Crystal; Symmetry; Theory; Result
ZrNi3As2; C2/m; r²SCAN+rVV10; cell volume (36 atoms) 494.6 Å³
CdSi4P4Cl2; P-3m1; r²SCAN+rVV10; "cell volume (Z = 1) 237.7 Å³; volume per atom 21.61 Å³"
orthorhombic MgCd₅Se₆; #21; PBEsol; "cell volume 668.9 Å³; number of atoms in the cell 24"
Be4ZnSe5; R3m; PBEsol; "cell volume (hexagonal axes, Z = 3) 540.0 Å³; volume per atom 18.00 Å³"
CaAl2As2; R-3m; r²SCANh; "cell volume (hexagonal axes) 348.3 Å³; number of formula units Z 3"
rhombohedral Ga₄B₃N₆P; #160; PET-OMat-S (machine-learned potential); "cell volume (hexagonal axes) 424.6 Å³; number of formula units Z 3"
w-BN; -; PET-OMat-S (machine-learned potential); "cell volume (4 atoms) 23.85 Å³; volume per atom 5.962 Å³"
trigonal SiGe; #164; PBEsol; "cell volume (12 atoms) 260.3 Å³; volume per atom 21.69 Å³"
rhombohedral GdOF; -; PBEsol; "cell volume (hexagonal axes) 244.3 Å³; number of formula units Z 6"
Li2VF4; Imma; r²SCAN+U; "cell volume 296.5 Å³; number of formula units Z 4; volume per atom 10.59 Å³"
tetragonal Tl₅Hg₂I₄Br₅; #140; r²SCAN+rVV10; "cell volume 2204 Å³; number of atoms in the cell 64"
trigonal Sr₄B₂O₆BrCl; #156; r²SCAN+D3(BJ)-ATM; cell volume (14 atoms) 245.2 Å³